With PET-MAD-S 1.6 (machine-learned potential), we obtain for NbRu2Al in P4/mmm, no. 123 a conventional cell volume (Z = 1) of 58.86 Å³ and a volume per atom of 14.71 Å³.